{"formula": "Mg2Cd3SeTe4", "sg": "#160", "case": "+1.6% (10-10) biaxial strain", "xc": "PET-MAD-S 1.6 (machine-learned potential)", "energy relative to the unstrained cell [meV/atom]": 3.150, "mean in-plane stress, positive in tension [GPa]": 0.927}